Computed values

Sr2GaO4 in I4/mmm was studied in HSE12s, where its cell volume equals 188.0 Å³ and its number of formula units Z equals 2.
AgCN in R3m was studied in PET-MAD-S 1.6+D3(BJ) (machine-learned potential) (remark: doubtful: it relaxed to a cell whose proportions differ from the given one's by over 8%), where its volume of the unit cell (hexagonal axes, Z = 3) equals 150.0 Å³.
WInAl₂ in I4/mmm was studied in HSE06, where its cell volume (Z = 2) equals 132.9 Å³.
YSc₂InN₄ in Pmmm was studied in GGA-PBEsol, where its conventional cell volume equals 98.81 Å³ and its number of formula units Z equals 1.